Simulation summary

1. monoclinic Tl2Ca(SeO3)2 (C2/m): HSE06 calculated energy band gap 3.31 eV
2. orthorhombic HfZr2Pt4Ge2Si2 (Immm): HSE06 calculated energy band gap 0.00 eV
3. hexagonal PF3 (P63): DD-r2SCANH calculated energy band gap 10.76 eV
4. monoclinic Sr2LaMoO6 (C2/m): r2SCAN+U calculated energy band gap 1.27 eV
5. RbLi2OsCl8 (P-1): HSE06 calculated energy band gap 1.65 eV
6. cubic Sr6SnGeNF (F-43m): LDA calculated energy band gap 0.00 eV
7. rhombohedral ordered Sc0.5Al0.5N (R3m), at 6 gigapascals: HSE06 calculated energy band gap 4.21 eV
8. Mn3Nb6O11 (P-3m1): GW (G0W0 from r2SCAN) calculated energy band gap 1.16 eV
9. tetragonal scheelite BiVO4 (I41/a), +1% strain applied along the [001] axis: GW (G0W0 from r2SCAN) calculated energy band gap 3.49 eV
10. trigonal Ti2CoPd2Si4 (P-3m1), +0.8% strain applied along the [11-20] axis: PBEsol calculated energy band gap 0.00 eV
11. triclinic C15H19CoO (P-1): HSE06 calculated energy band gap 3.87 eV
12. Sn4Sb2TeSe (Fmm2): r2SCAN+rVV10 calculated energy band gap 0.00 eV